{"compound": "TaSi2", "space_group": "Fddd", "method": "HSE06", "cell volume V [Å³]": 349.3, "number of formula units Z": 8, "volume per atom [Å³]": 14.55}
{"compound": "ordered Sc0.75In0.25N", "space_group": "P4/mmm", "method": "PET-MAD-S 1.6 (machine-learned potential)", "unit cell volume (8 atoms) [Å³]": 93.04}